DFT results

r2SCAN+rVV10 run on TiZnK2Se4 (P21, no. 4) finished: volume of the unit cell (Z = 2) = 468.2 Å³
r2SCAN+rVV10 run on BaBO2Cl (P21) finished: volume of the unit cell = 186.9 Å³, number of formula units Z = 2
DFT-LDA run on Zr4GeSi (I422, no. 97) finished: volume of the unit cell = 223.9 Å³, number of formula units Z = 2, volume per atom = 18.66 Å³
PET-OMAD-S (machine-learned potential) run on IrRu3 (Pmm2, no. 25) finished: volume of the unit cell (4 atoms) = 53.91 Å³